First-principles data

compound, space group, method, result
Y2CoNiIn4, Amm2, PET-OMat-S (machine-learned potential), unit cell volume 335.5 Å³; number of atoms in the cell 16
CoNiSi4, #123, r²SCAN, conventional cell volume 75.84 Å³; number of atoms in the cell 6